Crystal  Space group  Method  Volume of the unit cell (hexagonal axes) [Å³]  Number of atoms in the cell  Volume per atom [Å³]
HfWTi2C4  R3m  PET-OMAD-S (machine-learned potential)  252.4  24  10.52